First-principles data

| Crystal | Symmetry | Method | Remark | Incompressibility [GPa] |
|---|---|---|---|---|
| tetragonal Cu4CoAl5 | P4/mmm, no. 123 | SevenNet-0 (machine-learned potential) | doubtful: it relaxed to a cell whose proportions differ from the given one's by over 8% | 124 |